Simulation summary

When Ho3WB7 in Cmcm is calculated with DFT-r2SCAN, the volume of the unit cell (Z = 4) is 516.6 Å³. When AlB2-type YB2 is calculated with DFT-r2SCAN, the unit cell volume (3 atoms) is 36.42 Å³ and the volume per atom is 12.14 Å³.